DFT results

Crystal; Space group; Case; Method; Remark; Result
Ni3Pt; Pmmn, #59; -; DFT (r2SCAN); -; "mean Bader atomic volume of nickel 10.3 Å3; mean Bader atomic volume of platinum 16.8 Å3"
Ni3Pt4Ga2; C2/m, #12; -; DFT (r2SCAN); -; 46 component of the elastic stiffness tensor in Voigt notation -10.9 GPa
NaScSe2; P63/mmc, #194; lattice fixed to that of NaScS2; hybrid DFT (HSE06); -; calculated bandgap energy 1.70 eV
Ba3Hf2TiO9; P-3m1, #164; -; DFT (r2SCAN); without LO-TO splitting; ω_max(Γ) 794 cm⁻¹
tetragonal Mo2B; I4/mcm; +1% uniaxial strain along [001]; DFT (r2SCAN); -; avg. transverse strain εT -0.300 %
WC-type zirconium monotelluride; -; -1.5% uniaxial deformation along [1-100]; hybrid DFT (HSE06); -; DOS near EF (about ±0.2 eV) 0.089 states/eV per atom
RbBaVF6; P3m1, #156; -; r2SCAN+U; -; atomic volume 14.8 A^3/atom
CsRbGeCl4; I4mm, #107; -; DFT (LDA); -; lowest optical-branch frequency at the BZ center (negative for an imaginary mode) 42.09 cm⁻¹
byströmite (magnesium antimonate); -; evaluated at temperature T = 300 K; DFT (r2SCAN); -; "Λ_median of heat-carrying phonons 110 nm; median group velocity of heat-carrying phonons 4.0 km s⁻¹; thermal-conductivity-weighted median phonon lifetime 25 ps"
LiLaCdTeO6; R3; -; hybrid DFT (HSE06); -; calculated bandgap energy 4.26 eV
C15H17N3O4; P-1, #2; -; r2SCAN+rVV10; -; "Bader partial charge averaged over C sites 0.43 e; Bader partial charge averaged over H sites 0.14 e; Bader partial charge averaged over O sites -1.21 e; Bader partial charge averaged over N sites -1.34 e"
Zr2Ru5InB2; P4/mbm, #127; -; DFT (r2SCAN); -; E_f -0.58 eV per atom
MnPd2O6; P-31m; -; r2SCAN+rVV10; -; "root-mean-square displacement of Mn along one axis at 298 K 0.069 Å; root-mean-square displacement of Pd along one axis at 298 K 0.065 Å; root-mean-square displacement of O along one axis at 298 K 0.078 Å"
Y2Ru3Ge5; Ibam, #72; electrons; r2SCAN + SOC; The undoped crystal's own electrons and holes change the coefficient by 10 μV/K or more up to 10²¹ per cm³ at 300 K, up to 10²¹ at 600 K and up to 10²¹ at 900 K, and the second set's often at heavier doping and lower temperature too. Those values, of which some even have their sign reversed, hang on the overlap, and on giving electrons and holes the same relaxation time. HSE06 gives these bands no gap; "absolute Seebeck coefficient S(T = 900 K) at doping level N = 1e+18 cm⁻³ 10 μV/K; absolute Seebeck coefficient S(T = 900 K) at doping level N = 1e+19 cm⁻³ 9 μV/K; absolute Seebeck coefficient S(T = 900 K) at doping level N = 1e+20 cm⁻³ 8 μV/K; absolute Seebeck coefficient S(T = 900 K) at doping level N = 1e+21 cm⁻³ -5 μV/K"
Hf4GeSi; P4/mcc; (101) surface, 10.2 Å film; DFT (LDA); doubtful: it includes the strain energy of another functional's geometry; surface formation energy 2.38 J/m2
W2Co2NiRh; C2, #5; ε_biax = +0.8% in the (001) plane; DFT (r2SCAN); -; calculated bandgap energy 0.00 eV
MnAs4; C2/m; -; DFT (r2SCAN); -; "relative change in magnetic moment per unit volumetric strain, (dM/M)/(dV/V) 1.12; inverse volume compressibility 38.3 GPa"
Cd7P10; Fdd2; -; DFT (r2SCAN); -; "Bader partial charge averaged over Cd sites 0.65 e; Bader partial charge averaged over P sites -0.45 e"
Sr3Rh8B6; Fmmm; electrons; HSE06 + SOC; -; "absolute Seebeck coefficient S(T = 600 K) at doping level N = 1e+18 cm⁻³ 5 μV/K; absolute Seebeck coefficient S(T = 600 K) at doping level N = 1e+19 cm⁻³ 5 μV/K; absolute Seebeck coefficient S(T = 600 K) at doping level N = 1e+20 cm⁻³ 5 μV/K; absolute Seebeck coefficient S(T = 600 K) at doping level N = 1e+21 cm⁻³ 7 μV/K"
LaLuCu2O2Se2; P4mm, #99; ε_biax = +2% in the (100) plane; DFT (r2SCAN); doubtful; "mean high-frequency relative permittivity 7.300; n_avg (long-wavelength limit, mean over directions) 2.702"
Sr3GeO5; I4cm, #108; -; DFT (r2SCAN); -; "G 51 GPa; elastic modulus 127 GPa"
Rb4CuCd3F12; I4/mmm; -; r2SCAN+U; -; "energy above the hull (EAH) 13 meV atom⁻¹; theoretical density 4.94 g/cm^3"
NiPdGa2; P21; -; DFT (r2SCAN); metallic, and in good metals electrons carry most of the heat; "K/μ 2.58; compressional wave velocity 5.02 km s⁻¹; shear sound velocity 2.54 km s⁻¹; vm 2.85 km s⁻¹; Debye temp. 355 K; minimum phonon thermal conductivity 0.99 W/(m·K)"
BaMg2InSi; I4mm, #107; -; DFT (r2SCAN); metallic, and in good metals electrons carry most of the heat; "K/μ 1.29; compressional wave velocity 4.71 km s⁻¹; shear sound velocity 2.91 km s⁻¹; vm 3.21 km s⁻¹; Debye temp. 319 K; minimum phonon thermal conductivity 0.65 W/(m·K)"